First-principles data

[r2SCAN+rVV10 with HSE06 band edges] cubic ZnS(110) on a cubic K₂Pt(110) substrate: barrier height for holes going from ZnS to K₂Pt = -0.761 eV, barrier height for electrons going from K₂Pt to ZnS = 0.818 eV
[TM] MoCo₂Pt, (100)-oriented slab, about 7 Å thick, with Rh for the outermost Co (remark: doubtful): work function Φ = 5.03 eV
[DFT-r2SCAN] MgZn₂O₃ (Cc), at 600 K: κL along a in a single 100 nm grain = 7.4 W/(m K), phonon thermal conductivity in the b direction inside one 100 nm grain = 6.5 W/(m K), lattice thermal conductivity κL of an individual 100 nm crystallite along the c axis = 7.7 W/(m K)
[DFT-r2SCAN] ZnO2 (Pa-3), at 600 K: phonon frequency below which 50% of the heat is carried for a grain size of 100 nm = 104 cm⁻¹, phonon frequency below which 90% of the heat is carried for a grain size of 100 nm = 261 cm⁻¹